Simulation summary

1. amorphous Si–Se (47 at.% Si and 53 at.% Se): r2SCAN+rVV10 (remark: a learned potential made the glass) density 3.255 g/cm³, Young's modulus 29.645 GPa, mean coordination 2.950, mean bond length 2.317 Å, formation energy -0.260 eV/atom
2. Pb5 S5 Se1 Sn1 in Pm, No. 6: HSE06 (remark: doubtful: the cell may not be fully relaxed) calculated band gap 0.48 eV